## Cd<sub>6</sub>S<sub>2</sub>Se<sub>3</sub>Te [Pm, monoclinic]
DFT (LDA) results
remark: doubtful: the gap is so narrow that the bands may be crossed or inverted
theoretical band gap E<sub>g</sub>: 0.12 eV

## AlNSeBr<sub>3</sub> [P2<sub>1</sub>/c, monoclinic]
r2SCAN+rVV10 results
average QTAIM atomic volume of Al: 4.9 Å3
average QTAIM atomic volume of N: 15.1 Å3
average QTAIM atomic volume of Se: 23.3 Å3
average QTAIM atomic volume of Br: 40.4 Å3

## Ni<sub>2</sub>Rh<sub>2</sub>Zn [C2/m, monoclinic]
DFT (r2SCAN) results
electric field gradient V<sub>zz</sub> at Zn: 2.10 ×10²¹ V/m²
(V<sub>xx</sub> − V<sub>yy</sub>)/V<sub>zz</sub> at the Zn site: 0.57
modulus of the zinc nuclear quadrupole coupling e²Qq/h: 6.19 MHz
Zn NQR frequency ν<sub>NQR</sub> (highest line): 1.76 MHz

## CuSc<sub>2</sub>B<sub>4</sub>O<sub>10</sub> [P2<sub>1</sub>/c, monoclinic], at T = 300 K
DFT (r2SCAN) results
cubic-to-harmonic force ratio in percent at classical thermal displacements: 11
percentage contribution of four-phonon processes to the scattering of heat-carrying phonons: 4
wave-like tunneling share of κ<sub>L</sub> in percent: 9